DFT results

| Compound | Symmetry | Method | Volume of the conventional unit cell [Å³] | Number of atoms in the cell | Volume per atom [Å³] |
|---|---|---|---|---|---|
| monoclinic CuAuI$_{2}$ | C2/m | r²SCAN+rVV10 | 243.1 | 8 | 30.39 |